At the r2SCAN level, In4NP3 (space group P3m1) shows a unit-cell volume of 184.6 Å³, a number of formula units Z of 1 and a volume per atom of 23.08 Å³.

According to PBEsol, InAl3As3P (space group No. 6) has a unit cell volume of 187.0 Å³ and a number of formula units Z of 1.